Calculated properties

DFT (r2SCAN) predicts that NiSnSe [P213] has a minimum Ni–Se interatomic distance of 2.44 Å and a minimum Ni–Sn interatomic distance of 2.58 Å.